1. Ag3HfCl8 [#21]: r2SCAN+rVV10 bare plasma frequency ωpl 1.65 eV, square root of the mean-square Fermi velocity 2.61 ×10⁵ m/s, figure of merit ρ0λ 57.9 ×10⁻¹⁶ Ω m², minimum plasma frequency 0.13 eV, maximum plasma frequency 2.07 eV, resistivity scaling figure of merit ρλ for the best axis 33.2 ×10⁻¹⁶ Ω m²
2. MoPt6Zn [#123]: r²SCAN bare plasma frequency ωpl 3.39 eV, square root of the mean-square Fermi velocity 3.58 ×10⁵ m/s, figure of merit ρ0λ 17.3 ×10⁻¹⁶ Ω m², minimum plasma frequency 2.29 eV, maximum plasma frequency 3.82 eV, resistivity scaling figure of merit ρλ for the best axis 13.7 ×10⁻¹⁶ Ω m²
3. Sr4InGe [#15]: r²SCAN bare plasma frequency ωpl 2.07 eV, square root of the mean-square Fermi velocity 4.19 ×10⁵ m/s, figure of merit ρ0λ 67.2 ×10⁻¹⁶ Ω m², minimum plasma frequency 0.86 eV, maximum plasma frequency 3.37 eV, resistivity scaling figure of merit ρλ for the best axis 32.3 ×10⁻¹⁶ Ω m²
4. Nb3Mn2Ga3 [#71]: r²SCAN bare plasma frequency ωpl 2.64 eV, square root of the mean-square Fermi velocity 2.82 ×10⁵ m/s, figure of merit ρ0λ 21.4 ×10⁻¹⁶ Ω m², minimum plasma frequency 1.40 eV, maximum plasma frequency 3.43 eV, resistivity scaling figure of merit ρλ for the best axis 13.1 ×10⁻¹⁶ Ω m²
5. Mg2Rh12As7 [#174]: r²SCAN bare plasma frequency ωpl 2.03 eV, square root of the mean-square Fermi velocity 2.14 ×10⁵ m/s, figure of merit ρ0λ 29.7 ×10⁻¹⁶ Ω m², minimum plasma frequency 1.55 eV, maximum plasma frequency 2.74 eV, resistivity scaling figure of merit ρλ for the best axis 16.6 ×10⁻¹⁶ Ω m²
6. GdRuGa3 [#221]: r²SCAN bare plasma frequency ωpl 3.26 eV, square root of the mean-square Fermi velocity 4.53 ×10⁵ m/s, figure of merit ρ0λ 22.5 ×10⁻¹⁶ Ω m², current spin polarization 2 %
7. Hg3PF6 [#162]: r²SCAN bare plasma frequency ωpl 5.82 eV, square root of the mean-square Fermi velocity 16.4 ×10⁵ m/s, figure of merit ρ0λ 23.8 ×10⁻¹⁶ Ω m², minimum plasma frequency 0.08 eV, maximum plasma frequency 7.13 eV, resistivity scaling figure of merit ρλ for the best axis 15.9 ×10⁻¹⁶ Ω m²
8. BaPt3As [#63]: r²SCAN bare plasma frequency ωpl 3.37 eV, square root of the mean-square Fermi velocity 4.24 ×10⁵ m/s, figure of merit ρ0λ 20.7 ×10⁻¹⁶ Ω m², minimum plasma frequency 2.32 eV, maximum plasma frequency 4.48 eV, resistivity scaling figure of merit ρλ for the best axis 12.4 ×10⁻¹⁶ Ω m²
9. HfPd5 [#65]: r²SCAN bare plasma frequency ωpl 4.18 eV, square root of the mean-square Fermi velocity 6.16 ×10⁵ m/s, figure of merit ρ0λ 18.4 ×10⁻¹⁶ Ω m², minimum plasma frequency 3.86 eV, maximum plasma frequency 4.39 eV, resistivity scaling figure of merit ρλ for the best axis 17.2 ×10⁻¹⁶ Ω m²
10. Y2ZrIn [P4/mmm]: r²SCAN bare plasma frequency ωpl 2.25 eV, square root of the mean-square Fermi velocity 2.89 ×10⁵ m/s, figure of merit ρ0λ 31.3 ×10⁻¹⁶ Ω m², minimum plasma frequency 1.97 eV, maximum plasma frequency 2.72 eV, resistivity scaling figure of merit ρλ for the best axis 22.8 ×10⁻¹⁶ Ω m²
11. CaLaAgGe [#216]: r²SCAN bare plasma frequency ωpl 3.03 eV, square root of the mean-square Fermi velocity 5.48 ×10⁵ m/s, figure of merit ρ0λ 31.7 ×10⁻¹⁶ Ω m²
12. Y2Fe9Al8 [R-3m]: r²SCAN bare plasma frequency ωpl 2.43 eV, square root of the mean-square Fermi velocity 3.05 ×10⁵ m/s, figure of merit ρ0λ 29.2 ×10⁻¹⁶ Ω m², minimum plasma frequency 2.08 eV, maximum plasma frequency 3.01 eV, resistivity scaling figure of merit ρλ for the best axis 22.2 ×10⁻¹⁶ Ω m²
13. Sr3Ag9Al2 [#71]: r²SCAN bare plasma frequency ωpl 4.18 eV, square root of the mean-square Fermi velocity 6.24 ×10⁵ m/s, figure of merit ρ0λ 18.8 ×10⁻¹⁶ Ω m², minimum plasma frequency 3.48 eV, maximum plasma frequency 5.20 eV, resistivity scaling figure of merit ρλ for the best axis 12.6 ×10⁻¹⁶ Ω m²
14. NbIr2Zn [#139]: r²SCAN bare plasma frequency ωpl 5.48 eV, square root of the mean-square Fermi velocity 7.38 ×10⁵ m/s, figure of merit ρ0λ 12.4 ×10⁻¹⁶ Ω m², minimum plasma frequency 3.36 eV, maximum plasma frequency 8.20 eV, resistivity scaling figure of merit ρλ for the best axis 5.61 ×10⁻¹⁶ Ω m²
15. Ti4ZnInC2 [#187]: r²SCAN bare plasma frequency ωpl 3.85 eV, square root of the mean-square Fermi velocity 4.24 ×10⁵ m/s, figure of merit ρ0λ 14.9 ×10⁻¹⁶ Ω m², minimum plasma frequency 1.50 eV, maximum plasma frequency 4.59 eV, resistivity scaling figure of merit ρλ for the best axis 10.7 ×10⁻¹⁶ Ω m²
16. MnNiP6 [#12]: r²SCAN bare plasma frequency ωpl 1.75 eV, square root of the mean-square Fermi velocity 3.05 ×10⁵ m/s, figure of merit ρ0λ 55.1 ×10⁻¹⁶ Ω m², minimum plasma frequency 1.54 eV, maximum plasma frequency 1.92 eV, resistivity scaling figure of merit ρλ for the best axis 48.3 ×10⁻¹⁶ Ω m²